DFT results

When cubic RbAu(110) grown on orthorhombic RuSb2(110) is calculated with r²SCAN+rVV10, the work of separation W_sep is 0.82 J/m2, the shortest distance across the interface is 2.70 Å and the interface dipole barrier is -2.09 eV.
We ran r²SCAN+rVV10 on tetragonal Pt2Si(101) grown on orthorhombic MoO3(100) (remark: this method failed a lab check: work of separation) and found that its work of separation W_sep is 0.66 J/m2.
When trigonal Ti6O(0001) grown on B3 AlSb(111)B is calculated with r²SCAN+rVV10 (remark: this method failed a lab check: work of separation), the work of separation W_sep is 3.10 J/m2.
When inverse perovskite Ti3AlN(100) grown on cubic PbTe(100) is calculated with r²SCAN+rVV10 (remark: this method failed a lab check: work of separation), the work of separation W_sep is 1.39 J/m2.
When Ti(0001) on top of rock salt-structured HfC(001) is calculated with r²SCAN+rVV10, the work of separation W_sep is 3.51 J/m2, the work of adhesion W_ad (at most 2γ_metal) is 3.51 J/m2, the Young's contact angle is 63 deg and the equilibrium interfacial distance d_0 is 1.77 Å.
When cubic Nb3Sn(111) grown on tetragonal TaO2(100) is calculated with r²SCAN+rVV10, the work of separation W_sep is 2.21 J/m2, the shortest distance across the interface is 2.02 Å and the V_CPD is -0.80 eV.
When Fm-3m RbF(100) on R-3m NaErS2(10-14) is calculated with r²SCAN+rVV10, the work of separation W_sep is 0.733 J/m2, the shortest distance across the interface is 2.23 Å and the interface dipole barrier is -3.49 eV.
We ran r²SCAN+rVV10 on CrB-type NiB(010) grown on rhombohedral LaAlO3(11-20) (remark: this method failed a lab check: work of separation) and found that its work of separation W_sep is 1.04 J/m2.
We ran r²SCAN+rVV10 on orthorhombic Cs2Se3(010) grown on rhombohedral NaYS2(10-14) and found that its work of separation W_sep is 0.519 J/m2, its shortest distance across the interface is 3.09 Å and its interface dipole barrier is -2.00 eV.
When orthorhombic ScAlN2(110) [wurtzite (10-10)] grown on monoclinic Ba3As14(010) is calculated with r²SCAN+rVV10, the work of separation W_sep is 1.01 J/m2, the shortest distance across the interface is 1.85 Å and the interface dipole barrier is -1.50 eV.
We ran r²SCAN+rVV10 on cubic PbF2(111) grown on rhombohedral Ge4As2Te7(0001) and found that its work of separation W_sep is 0.349 J/m2, its shortest distance across the interface is 3.44 Å and its interface dipole barrier is -0.0799 eV.
We ran r²SCAN+rVV10 on orthorhombic SrSnO3(001) grown on orthorhombic MgB7(010) and found that its work of separation W_sep is 3.23 J/m2, its shortest distance across the interface is 1.45 Å and its interface dipole barrier is -0.0200 eV.
When cubic Sc3InN(100) grown on orthorhombic Si2CN4(100) is calculated with r²SCAN+rVV10 (remark: this method failed a lab check: work of separation), the work of separation W_sep is 2.21 J/m2.
When Fd-3m HfW2(110) on Cc Cu2GeS3(010) is calculated with r²SCAN+rVV10 (remark: this method failed a lab check: work of separation), the work of separation W_sep is 3.55 J/m2.
When cubic MgAl2O4(110) grown on cubic GaP(110) is calculated with r²SCAN+rVV10, the work of separation W_sep is 1.14 J/m2, the shortest distance across the interface is 1.94 Å and the interface dipole barrier is -1.00 eV.
When F-43m CdSe(110) on P4/nmm LaOBr(001) is calculated with r²SCAN+rVV10, the work of separation W_sep is 0.287 J/m2, the shortest distance across the interface is 2.98 Å and the interface dipole barrier is 0.165 eV.